Within GGA-PBEsol, CaIrSi$_{3}$ (I4mm) is found to have an electronic density of states near the Fermi level (within about 0.2 eV) of 0.373 states/eV per atom, a direction-averaged Drude plasma frequency of 4.408 eV, a Drude ħω_p (ab-plane component) of 4.188 eV, a Drude plasma energy ħω_p along the c axis of 4.819 eV, a mean ρ$_{0}$ × λ over crystal directions of 15.55 10⁻¹⁶ Ω m² and an in-plane ρλ product of 17.28 10⁻¹⁶ Ω m².
Within GW (G₀W₀@PBE), AsF$_{5}$ (I4/m) ((001)-plane biaxial strain: -0.5%) is found to have a calculated direct gap E$_{g}$,dir of 7.855 eV.
Within r2SCAN+rVV10 with independent particles and r2SCAN+rVV10's gap, where absorption reaches 1 per μm, HfSiTe$_{4}$ (Cmc2$_{1}$) (remark: by direct transitions alone, 0.45 eV above the indirect gap) is found to have a photon energy at which the absorption coefficient reaches 1 μm⁻¹ of 0.99 eV.
Cl$_{2}$CsRb (P4/mmm) was studied in GGA-PBEsol, where its mass density equals 3.131 g/cm³, its mean nearest-neighbour distance equals 3.372 Å, its average distance between Rb and its 6 nearest neighbours equals 3.372 Å and its average distance between Cs and its 6 nearest neighbours equals 3.372 Å.
Nd3Bi7 (Cmmm) was studied in GGA-PBEsol, where its isochoric thermal pressure coefficient γ$_{V}$ at room temperature calculated with PBEsol equals 2.89 MPa/K and its adiabatic temperature rise per unit pressure at room temperature (PBEsol) equals 10.6 K/GPa.
LuCrO3 (R3c) (double counting: following, kelvin: 600) was studied in PBEsol+DMFT at 600 K, paramagnetic, where its PM-phase electronic gap within DMFT equals 2.5 eV, its maximum persistent local magnetic moment along one axis in the paramagnetic state (DMFT) equals 2.9 Bohr magnetons and its maximum instantaneous local moment along a single axis (DMFT) equals 3.05 Bohr magnetons.
Experiment gives InN (P63mc) a surface electron affinity of 5.8 eV. Within vdW-DF-cx, a cubic InN(1 1 0) slab (14.1 Å thin film) is found to have a conduction band minimum below the vacuum level of 5.01 eV.
IInSnTe (Pmn2$_{1}$) was studied in vdW-DF3-opt2, where its calculated lowest direct bandgap equals 0.99 eV.
Within r²SCAN, MgFeBeH6 (R3) is found to have a magnetic moment of 0.00 μ_B/atom.
FNZr (R$\bar{3}$m) was studied in HSE, where its calculated lowest direct bandgap equals 3.41 eV.
Ag$_{2}$PdRhZn$_{4}$ (P4/mmm) was studied in r²SCAN, where its calculated band gap equals 0.00 eV.
PbBiAsTe (R3m) was studied in r2SCAN+rVV10, where its magnetic moment equals 0.00 μ_B/atom.
Within r²SCAN, SrPtAs (P63/mmc) is found to have an atomic volume of 23.7 Å³ per atom.
Be$_{2}$LiO$_{2}$ (R$\bar{3}$m) was studied in r2SCAN+rVV10, where its atomic volume equals 8.1 Å³ per atom.
Cl$_{3}$Na (Pc) was studied in r²SCAN, where its magnetic moment equals 0.00 μ_B/atom.
cubic perovskite O$_{3}$SrZr (under an applied pressure of 2.5 GPa) was studied in LDA, where its calculated band gap equals 3.31 eV.